[AMSET without the carriers' screening of phonons (r²SCAN's bands fitted to HSE06's, with spin-orbit coupling)] ScCdCuTl2Te4 (space group P3m1), temperature: 600, bands: hse06, carriers: holes, doping: 19: μ_p at 600 K from AMSET = 17 cm²/Vs, AMSET-calculated p-type mobility at 600 K along the axis with the second-highest mobility = 19 cm²/Vs, relative contribution of polar optical phonons to hole scattering in the pure crystal at 600 K = 94 %, hole POP scattering rate at 600 K (undoped crystal) = 202.3 per ps, μ_p from AMSET at 600 K and 10¹⁹ holes/cm³ = 17 cm²/Vs, p-type conductivity at p = 10¹⁹ cm⁻³ and 600 K (AMSET) = 26 S/cm
[r²SCAN with spin–orbit coupling] Ca3AsBr3 (space group Pm-3m): split-off energy Δ_so = 0.23 eV, valence-band spin splitting = 0.00 meV, α (VB spin splitting) = 0.00 eV Å, split-off gap in the conduction band = 0.00 eV, conduction-band spin splitting Δ_c = 0.00 meV
[r2SCAN] Pt5CoFe6 (space group Immm): ρλ along the worst axis = 12.2 ×10⁻¹⁶ Ω m², spin polarization of the current = 63 %
[DD-RSH-CAM] WO3 (space group P2_1/c), Ru interstitial (Ru_{i}): (+4/+3) charge transition level above the VBM = 2.41 eV, (+4/+3) charge transition level below the CBM = 1.56 eV
[LDA] AlCoFe (space group P3m1): mean atomic volume = 10.8 Å³ per atom
[PBEsol] Sc3As2S (space group Immm), at 15 GPa: lowest optical phonon frequency at Γ (imaginary shown as negative) = 109.4 1/cm
[r2SCAN] thortveitite (Sc2Si2O7), at 600 kelvin: 3rd-order/2nd-order force ratio in percent for thermal displacements with classical statistics = 19, 100 × τ_4ph⁻¹/τ_total⁻¹ for heat-carrying modes = 22, coherence contribution to lattice thermal conductivity in percent = 15
[r²SCAN with spin–orbit coupling] La2Ni16In (space group R3m): MAE density = 0.50 MJ/m³, magnetocrystalline anisotropy energy = 0.049 meV per magnetic atom, magnetic anisotropy field H_K = 4.4 T, magnetic hardness parameter κ = 2.76, upper bound on (BH)_max = 17 kJ/m³, spin magnetization = 0.29 T
[PBEsol] CuCaO2 (space group Cmmm), +1.5% (010) biaxial strain: theoretical E_gap = 0.00 eV [experimental value: unstrained CuCaO2 (P4/mmm): band gap 1.5 eV]
[r²SCAN+rVV10] Ra2NBr (space group R-3m): distance to the convex hull = 0.0 meV/atom, cohesion energy = 3.71 eV atom⁻¹, D_calc = 7.19 g/cc, energy of formation including the spin-orbit interaction = -1.306 eV atom⁻¹
[PBEsol] Mg2RaSeS2 (space group Immm): enthalpy of formation = -1.59 eV atom⁻¹
[r2SCAN] Zr6NO2 (space group Pnnm), (001)-oriented surface, thickness t = 9.7 Å: electron work function = 2.94 eV
[r2SCAN] In4NAs3 (space group R3m), -2.4% (0001) biaxial strain, out-of-plane dimension fixed: avg. NN distance r_NN = 2.429 Å, shortest As–neighbor distance in the first coordination shell = 2.546 Å, largest As–ligand distance in the first coordination shell = 2.613 Å
[r2SCAN] Rh2MoV5 (space group Amm2): d_NN(V–V) = 2.55 Å, distance between the nearest vanadium and molybdenum atoms = 2.56 Å, distance between the nearest vanadium and rhodium atoms = 2.58 Å
[r²SCAN with HSE06 band edges] chalcopyrite SnBeP2, Be antisite on the Sn site (Be_{Sn}) (remark: further charges may be stable): (−1/−2) charge transition level above the VBM = 0.14 eV, (−1/−2) charge transition level below the CBM = 1.50 eV
[PBEsol] Bi2AlScO6 (space group Cm): relative permittivity ε_r (electronic contribution, averaged over directions) = 5.718, n_∞ (orientational average) = 2.391
[HSE06 with spin–orbit coupling] SnBe2GeP4 (space group I-4), hole-type charge carriers: S (900 K, doping 1e+18 cm⁻³) = 647 uV/K, S (900 K, doping 1e+19 cm⁻³) = 450 uV/K, S (900 K, doping 1e+20 cm⁻³) = 261 uV/K, S (900 K, doping 1e+21 cm⁻³) = 110 uV/K
[r²SCAN+rVV10] MoTe3O9 (space group P2_1): theoretical E_gap = 2.42 eV
[r²SCAN+rVV10 with HSE06 band edges] tetragonal MgF2(110)/trigonal AgScSe2(10-10) heterostructure: valence-band edge of MgF2 above that of AgScSe2 = -5.99 eV, conduction-band edge of MgF2 above that of AgScSe2 = 2.29 eV
[HSE06+D3] BaTe4O9 (space group C2/c): high-frequency dielectric constant ε_∞ = 4.00
[r2SCAN] Fe5Si (space group P-3m1): CIELAB lightness L* = 78, a* = 5, b* value = 5, colour coordinate C* (CIELAB) = 7
[PET-OMat-S (machine-learned potential)] Ga3Al3Sb4As2 (space group P3m1): enthalpy of formation = -0.20 eV atom⁻¹
[r2SCAN] Sr2MgPd4Si3 (space group P-4m2): average Bader volume of Sr = 17.8 Å^3, average Bader volume of Mg = 6.5 Å^3, average Bader volume of Pd = 23.8 Å^3, average Bader volume of Si = 18.1 Å^3
[r²SCAN+rVV10 with HSE06 band edges] antifluorite K2S(110)/cubic Si(110) heterostructure, lattice match 3: valence-band edge of K2S above that of Si = -2.06 eV, conduction-band edge of K2S above that of Si = 0.181 eV